DFT results

[DFT (r2SCAN)] HfRhGe2 in Pbam: Fermi-level DOS including spin-orbit effects = 0.53 per eV per atom
[DFT (r2SCAN)] Hf6MnRu5 in Immm: Fermi-level DOS including spin-orbit effects = 0.20 per eV per atom, spin-orbit-corrected cohesive energy E_coh = 6.56 eV/atom
[r2SCAN+rVV10] SbAs2 in C2/m: Fermi-level DOS including spin-orbit effects = 0.14 per eV per atom
[DFT (r2SCAN)] AgSbSeS in #123: Fermi-level DOS including spin-orbit effects = 0.20 per eV per atom
[r2SCAN+rVV10] ordered La2BiSb0.5As0.5 in #10: Fermi-level DOS including spin-orbit effects = 0.12 per eV per atom
[DFT (r2SCAN)] TaV4Al3 in #47: Fermi-level DOS including spin-orbit effects = 0.52 per eV per atom, spin-orbit-corrected cohesive energy E_coh = 4.82 eV/atom
[DFT (r2SCAN)] Hf3Zr3MnBi2 in #189: Fermi-level DOS including spin-orbit effects = 0.47 per eV per atom
[DFT (r2SCAN)] BaMg2Pt3 in #191: Fermi-level DOS including spin-orbit effects = 0.40 per eV per atom